Q: What does DFT-LDA give for orthorhombic ordered Hf0.5Zr0.5S2 (Pmmn)?
A: The conventional cell volume is 233.7 Å³, the number of atoms in the cell is 12 and the volume per atom is 19.47 Å³.

Q: What does r2SCAN meta-GGA give for tetragonal Na2BaIrO4 (I-4m2)?
A: The conventional cell volume (16 atoms) is 247.9 Å³ and the volume per atom is 15.49 Å³.

Task: estimate the SG4 result for hexagonal KTaSe2 (P63/mmc).
Answer: conventional cell volume (8 atoms) 175.8 Å³

Task: estimate the DFT (PBEsol) result for tetragonal DyCuPb (P4/nmm).
Answer: conventional cell volume (6 atoms) 148.4 Å³ and volume per atom 24.73 Å³

Q: What does DFT (PBEsol) give for tetragonal GaAl6P7 (I-4m2)?
A: The conventional cell volume (28 atoms) is 571.8 Å³.

Task: estimate the MACE-MPA-0 (machine-learned potential) result for hexagonal Pd2Ni3In3 (P-62m).
Answer: conventional cell volume (Z = 1) 132.5 Å³

Task: estimate the MS1 result for monoclinic Mg2Cd4SeSTe4 (C2).
Answer: conventional cell volume (Z = 2) 685.4 Å³

Task: estimate the r2SCAN meta-GGA result for Na3GaF6 (R-3).
Answer: conventional cell volume (hexagonal axes) 374.1 Å³ and number of atoms in the cell 30

Q: What does DFT (PBEsol) give for orthorhombic Hg5MgSe5Te (Pmm2)?
A: The conventional cell volume (12 atoms) is 354.7 Å³ and the volume per atom is 29.55 Å³.

Q: What does r2SCAN meta-GGA give for Sc2TlN (P63/mmc)?
A: The conventional cell volume (8 atoms) is 138.2 Å³ and the volume per atom is 17.27 Å³.

Q: What does r2SCAN meta-GGA give for W4Fe2Ge (I4/mmm)?
A: The conventional cell volume (Z = 14) is 1431 Å³.

Task: estimate the DFT (PBEsol) result for cubic Ce3HfO8 (Pm-3m).
Answer: conventional cell volume (12 atoms) 149.3 Å³